Compound & Symmetry & Theory & Result \\
\hline
monoclinic As4 Ni1 Pd3 Ti2 Zr1 & Pm, No. 6 & r2SCAN & average Bader charge of Zr 1.66 e; average Bader charge of Ti 1.47 e; average Bader charge of Ni -0.08 e; average Bader charge of Pd -0.50 e; average Bader charge of As -0.76 e \\
rhombohedral Cu6 Rh1 & R$\bar{3}$m, No. 166 & r2SCAN & average Bader charge of Rh -0.38 e; average Bader charge of Cu 0.06 e \\
hexagonal dilithium carbonate (Li$_{2}$CO$_{3}$) & P6$_{3}$/mcm, No. 193 & r2SCAN & average Bader charge of Li 0.91 e; average Bader charge of C 2.34 e; average Bader charge of O -1.39 e \\
BaPdAg2Ga4 & R-3m & r2SCAN & average Bader charge of Ba 1.23 e; average Bader charge of Pd -0.63 e; average Bader charge of Ag -0.45 e; average Bader charge of Ga 0.07 e \\
rhombohedral Nb1 O12 Y6 & R$\bar{3}$, No. 148 & r2SCAN & average Bader charge of Y 2.24 e; average Bader charge of Nb 2.89 e; average Bader charge of O -1.36 e \\
SrMg9Zn2 & I41/amd & r2SCAN & average Bader charge of Sr 1.29 e; average Bader charge of Zn -3.99 e \\
orthorhombic Ca4 Ga1 Ni3 & Pmm2, No. 25 & r2SCAN & average Bader charge of Ca 1.29 e; average Bader charge of Ni -1.34 e; average Bader charge of Ga -1.15 e \\
tetragonal Ga1 Pt9 Zr2 & P4/mmm, No. 123 & r2SCAN & average Bader charge of Zr 1.96 e; average Bader charge of Pt -0.54 e; average Bader charge of Ga 0.95 e \\
monoclinic Br6 K1 Mn2 Tl1 & C2/c, No. 15 & r2SCAN+U+rVV10 & average Bader charge of K 0.85 e; average Bader charge of Tl 0.68 e; average Bader charge of Mn 1.32 e; average Bader charge of Br -0.70 e \\
hexagonal Cu3 Ni2 Ti3 & P$\bar{6}$2m, No. 189 & r2SCAN & average Bader charge of Ti 1.40 e; average Bader charge of Ni -1.24 e; average Bader charge of Cu -0.57 e \\
hexagonal Rh1 Zn5 & P$\bar{6}$2m, No. 189 & r2SCAN & average Bader charge of Rh -0.79 e; average Bader charge of Zn 0.16 e \\
Y3BiO6 & R-3 & r2SCAN & average Bader charge of Y 2.22 e; average Bader charge of Bi 1.87 e; average Bader charge of O -1.42 e \\